First-principles data

| crystal | symmetry | system | method | remark | result |
|---|---|---|---|---|---|
| cubic BiGa$_{8}$As$_{7}$ | F$\bar{4}$3m | conduction-band electrons | r2SCAN with spin–orbit coupling | The undoped crystal's own electrons and holes change the coefficient by 10 μV/K or more up to 10¹⁸ per cm³ at 300 K, up to 10¹⁸ at 600 K and up to 10¹⁹ at 900 K, and the second set's often at heavier doping and lower temperature too. Those values hang on the gap, and on giving electrons and holes the same relaxation time. r2SCAN can close a real gap | highest power factor over relaxation time (300 K) 0.61 ×10¹⁰ W/(m K² s); highest power factor over relaxation time (600 K) 5.2 ×10¹⁰ W/(m K² s); highest power factor over relaxation time (900 K) 19 ×10¹⁰ W/(m K² s) |
| cubic PtCs$_{2}$H$_{6}$ | Fm$\bar{3}$m | conduction-band electrons | r2SCAN with spin–orbit coupling | - | highest power factor over relaxation time (300 K) 15 ×10¹⁰ W/(m K² s); highest power factor over relaxation time (600 K) 37 ×10¹⁰ W/(m K² s); highest power factor over relaxation time (900 K) 54 ×10¹⁰ W/(m K² s) |
| rhombohedral Nb$_{2}$SnO$_{6}$ | R3 | holes | HSE06 with spin–orbit coupling | - | highest power factor over relaxation time (300 K) 16 ×10¹⁰ W/(m K² s); highest power factor over relaxation time (600 K) 14 ×10¹⁰ W/(m K² s); highest power factor over relaxation time (900 K) 11 ×10¹⁰ W/(m K² s) |
| cubic BaCl2 | Fm-3m | holes | HSE06 with spin–orbit coupling | - | highest power factor over relaxation time (300 K) 50 ×10¹⁰ W/(m K² s); highest power factor over relaxation time (600 K) 83 ×10¹⁰ W/(m K² s); highest power factor over relaxation time (900 K) 93 ×10¹⁰ W/(m K² s) |
| SrLaAuS3 | Cmcm | holes | HSE06 with spin–orbit coupling | - | highest power factor over relaxation time (300 K) 8.2 ×10¹⁰ W/(m K² s); highest power factor over relaxation time (600 K) 22 ×10¹⁰ W/(m K² s); highest power factor over relaxation time (900 K) 34 ×10¹⁰ W/(m K² s) |
| cubic Mg$_{4}$P$_{6}$N$_{12}$Te | I$\bar{4}$3m | holes | HSE06 with spin–orbit coupling | - | highest power factor over relaxation time (300 K) 8.8 ×10¹⁰ W/(m K² s); highest power factor over relaxation time (600 K) 8.9 ×10¹⁰ W/(m K² s); highest power factor over relaxation time (900 K) 7.1 ×10¹⁰ W/(m K² s) |
| tetragonal ScLaO$_{2}$S | P4mm | holes | r2SCAN with spin–orbit coupling | - | highest power factor over relaxation time (with a coefficient of at least 100 microvolt per K, 300 K) 7.6 ×10¹⁰ W/(m K² s) |
| monoclinic ErNbO4 | C2/c | holes | HSE06 | - | highest power factor over relaxation time (with a coefficient of at least 100 microvolt per K, 300 K) 9.2 ×10¹⁰ W/(m K² s) |
| orthorhombic ZnCu$_{2}$SiS$_{4}$ | - | holes | HSE06 with spin–orbit coupling | - | highest power factor over relaxation time (300 K) 6.4 ×10¹⁰ W/(m K² s); highest power factor over relaxation time (600 K) 24 ×10¹⁰ W/(m K² s); highest power factor over relaxation time (900 K) 42 ×10¹⁰ W/(m K² s) |
| monoclinic GaBiCa$_{2}$O$_{6}$ | P2$_{1}$/c | conduction-band electrons | HSE06 with spin–orbit coupling | - | highest power factor over relaxation time (300 K) 2.9 ×10¹⁰ W/(m K² s); highest power factor over relaxation time (600 K) 8.2 ×10¹⁰ W/(m K² s); highest power factor over relaxation time (900 K) 15 ×10¹⁰ W/(m K² s) |
| orthorhombic MgNaF$_{3}$ | Pnma | conduction-band electrons | HSE06 with spin–orbit coupling | - | highest power factor over relaxation time (300 K) 3.1 ×10¹⁰ W/(m K² s); highest power factor over relaxation time (600 K) 8.7 ×10¹⁰ W/(m K² s); highest power factor over relaxation time (900 K) 16 ×10¹⁰ W/(m K² s) |
| trigonal Al$_{2}$CaGe$_{2}$ | P$\bar{3}$m1 | conduction-band electrons | r2SCAN with spin–orbit coupling | The undoped crystal's own electrons and holes change the coefficient by 10 μV/K or more up to 10²⁰ per cm³ at 300 K, up to 10²⁰ at 600 K and up to 10²⁰ at 900 K, and the second set's often at heavier doping and lower temperature too. Those values hang on the overlap, and on giving electrons and holes the same relaxation time. r2SCAN can close a real gap. HSE06 gives these bands no gap | highest power factor over relaxation time (300 K) 11 ×10¹⁰ W/(m K² s); highest power factor over relaxation time (600 K) 36 ×10¹⁰ W/(m K² s); highest power factor over relaxation time (900 K) 66 ×10¹⁰ W/(m K² s) |